DFT results

| crystal | symmetry | functional | equilibrium volume V_0 from ML force field relaxation only (no DFT relaxation) [A^3/atom] | ΔE_f with both energy and relaxation from an ML potential instead of DFT [eV per atom] | energy relative to competing phases from a machine-learning potential, on a geometry optimized with the potential but not with DFT [meV per atom] |
|---|---|---|---|---|---|
| NiPd3S | R-3c, #167 | a learned potential, on a structure that the potential relaxed and DFT didn't | 13.42 | -0.216 | 16 |